compound, space group, functional, conventional cell volume (Z = 4) [Å³]
Ga₂RhV, Imma, DFT (r2SCAN), 224.0